{"compound": "MnIrPt6", "space_group": "I4/mmm", "system": "+2.4% biaxial strain in the (001) plane, other dimensions held", "method": "r2SCAN+rVV10", "magnetization M [μB/atom]": 0.00}
{"compound": "Te5Se", "space_group": "No. 15", "method": "r²SCAN", "magnetization M [μB/atom]": 0.00}
{"compound": "Sn2C", "space_group": "No. 51", "method": "r²SCAN", "remark": "the magnetic order is undecided", "magnetization M [μB/atom]": 0.04}
{"compound": "CuRuF5", "space_group": "No. 44", "method": "r²SCAN", "magnetization M [μB/atom]": 0.29}
{"compound": "SnTcF6", "space_group": "No. 148", "method": "r²SCAN", "magnetization M [μB/atom]": 0.00}
{"compound": "SrAuVTe3", "space_group": "No. 11", "method": "r2SCAN+rVV10", "magnetization M [μB/atom]": 0.34}
{"compound": "TiNi12Zn3", "space_group": "No. 123", "method": "r²SCAN", "magnetization M [μB/atom]": 0.28}
{"compound": "MnFeSn", "space_group": "No. 62", "method": "HSE06", "magnetization M [μB/atom]": 2.14}
{"compound": "B2 MnPd", "space_group": "Pm-3m", "system": "-2.4% biaxial strain in the (001) plane", "method": "r2SCAN+SOC", "remark": "not the ground state", "magnetization M [μB/atom]": 2.31}
{"compound": "LaY2Mg3", "space_group": "No. 123", "method": "r²SCAN", "magnetization M [μB/atom]": 0.01}
{"compound": "CaYMg", "space_group": "No. 129", "method": "r²SCAN", "magnetization M [μB/atom]": 0.00}
{"compound": "HfNi6Si4", "space_group": "R-3m", "method": "r²SCAN", "remark": "the magnetic order is undecided", "magnetization M [μB/atom]": 0.11}
{"compound": "Fe2Ir3Zn(110) surface", "space_group": "No. 123", "system": "slab thickness = 3.8 Å", "method": "HSE06", "magnetization M [μB/atom]": 1.38}
{"compound": "NaCu2F8", "space_group": "No. 12", "method": "r²SCAN", "magnetization M [μB/atom]": 0.09}
{"compound": "Ti4MnPd3", "space_group": "No. 123", "method": "r²SCAN", "magnetization M [μB/atom]": 0.00}
{"compound": "BaWC2", "space_group": "P1", "method": "r2SCAN+rVV10", "remark": "the magnetic order is undecided", "magnetization M [μB/atom]": 0.01}